Calculations on Li2Ti2CoIrSi2 (P-4m2) with r²SCAN yield a spin-orbit-corrected cohesive energy E_coh of 4.84 eV atom⁻¹. Calculations on OsCl4 (Cmmm) with r2SCAN+rVV10 yield a spin-orbit-corrected cohesive energy E_coh of 3.36 eV atom⁻¹. With r²SCAN, we obtain for La2TiTaN5 (Cmc2_1) a spin-orbit-corrected cohesive energy E_coh of 6.45 eV atom⁻¹. With r²SCAN, we obtain for Na2TiWO6 (P4mm) a spin-orbit-corrected cohesive energy E_coh of 5.74 eV atom⁻¹. Calculations on MgOsO4 (Cmmm) with r²SCAN yield a spin-orbit-corrected cohesive energy E_coh of 5.22 eV atom⁻¹.